{"compound": "4H-ZnS", "system": "initial space group P63mc, form 2", "method": "rev-vdW-DF2", "remark": "doubtful: it includes the strain energy of another functional's geometry", "energy relative to the P63mc (form 1) structure [meV/atom]": 1.25}